{"formula": "cubic chromium(100)/tetragonal calcium chromate (101)", "xc": "r²SCAN+rVV10", "d_min (film–substrate) [Å]": 1.87, "dipole-induced potential shift at the interface [eV]": -0.31}
{"formula": "cubic indium arsenide (110)/hexagonal chromium disilicide (10-10)", "xc": "r²SCAN+rVV10", "d_min (film–substrate) [Å]": 2.49}